Crystal; Symmetry; Case; Method; Result; observed
scheelite-type SrMoO4; I41/a; -; DFT (PBEsol); "c44 33.73 GPa; VRH Poisson's ratio 0.298; longitudinal wave speed c_L in a polycrystal 4.957 km/s; polycrystalline shear wave velocity 2.660 km/s; Debye temperature from elastic wave velocities 363.4 K"; C44 35 GPa (tetragonal), Poisson's ratio 0.3, longitudinal speed of sound 5.106 km/s (298 K, Hill average from single-crystal elastic constants, ultrasonic pulse), transverse speed of sound 2.83 km/s (298 K, Hill average from single-crystal elastic constants, ultrasonic pulse), Debye temperature 252 K (scheelite, from elastic constants)
cubic tin; #206; -; r2SCAN, from the Fermi surface; mean free-carrier plasma frequency ω_pl 2.08 eV; -
hexagonal Zr2CoAs2; #194; -; r2SCAN meta-GGA; net spin moment 0.0 Bohr magnetons per atom; -
hexagonal Au3Sc2InO6; #193; -; r2SCAN+rVV10; "density ρ 8.82 g cm⁻³; energy relative to competing phases 55 meV/atom; energy of cohesion 5.32 eV atom⁻¹"; -
tetragonal ordered Sn0.5Ge0.5O2; #113; -; MACE-MPA-0 (machine-learned potential); atomic volume 11 Å³ per atom; -
CdZnCl2Br2; Cm; sheet, 2 layers; r2SCAN+D3(BJ); cleaving energy 0.2 J m-2; -
tetragonal MgBe5P4; #115; -; r2SCAN meta-GGA; net spin moment 0.0 Bohr magnetons per atom; -
W2MoSi6; C2/m; -; DFT (PBEsol); atomic volume 13 Å³ per atom; -